| compound | space group | theory | density of states at the Fermi level with spin-orbit coupling [per eV per atom] |
|---|---|---|---|
| In<sub>2</sub>Au<sub>3</sub>Ba<sub>8</sub> | #65 | r²SCAN | 0.86 |
| NpUCe<sub>2</sub>N<sub>4</sub> | #10 | r²SCAN | 0.86 |
| Ba8Pd2PtAu | P2/m | r²SCAN | 0.46 |
| Y<sub>3</sub>NaTe<sub>4</sub> | #65 | r2SCAN+rVV10 | 0.38 |
| Pd5Te8Se2 | Cm | r2SCAN+rVV10 | 0.44 |
| Hg<sub>3</sub>Na<sub>4</sub>FrF<sub>12</sub> | #204 | r²SCAN | 0.75 |
| full-Heusler GaTaFe<sub>2</sub> | - | r²SCAN | 0.41 |
| Ga<sub>2</sub>IrLa<sub>8</sub> | #12 | r²SCAN | 0.84 |